1. orthorhombic ScIrGa2 in No. 63: r²SCAN unit cell volume 267.4 Å³, number of formula units Z 4
2. L12 LuPt3 in No. 221: vdW-DF3-opt2 unit cell volume (4 atoms) 66.64 Å³
3. cubic VC: AM05 cell volume V (Z = 4) 69.99 Å³
4. tetragonal LaCu2InO5 in No. 140: r²SCAN conventional cell volume 424.4 Å³, number of atoms in the cell 36
5. tetragonal Ba2ZrHfO6 in No. 123: GGA-PBEsol volume of the unit cell (10 atoms) 145.3 Å³, volume per atom 14.53 Å³
6. tetragonal Mg3Ru in No. 139: GGA-PBEsol cell volume 272.5 Å³, number of formula units Z 4
7. tetragonal V6WFe in No. 123: GGA-PBEsol volume of the unit cell (8 atoms) 103.2 Å³
8. BaCa2MnPHF4 in P4/nmm: r²SCAN unit cell volume 324.8 Å³, number of atoms in the cell 20, volume per atom 16.24 Å³
9. rhombohedral LiLaTi2O6 in No. 146: r²SCAN volume of the conventional unit cell (hexagonal axes, 30 atoms) 382.8 Å³, volume per atom 12.76 Å³
10. monoclinic W2MoAl7Co in No. 8: vdW-DF2 unit-cell volume 337.1 Å³, number of formula units Z 2
11. tetragonal MgSnSe2 in No. 123: BEEF-vdW unit-cell volume (4 atoms) 101.4 Å³, volume per atom 25.35 Å³
12. rhombohedral Y2PbZrO6 in No. 155: optB88-vdW volume of the conventional unit cell (hexagonal axes, Z = 3) 456.3 Å³